DFT results

Within LDA, L12 LuPt3 in Pm-3m, no. 221 is found to have a density of electronic states g(E) within roughly 0.2 eV on either side of the Fermi level of 0.666 states/eV per atom and a mean Fermi velocity ⟨vF⟩ of 4.073 10⁵ m/s.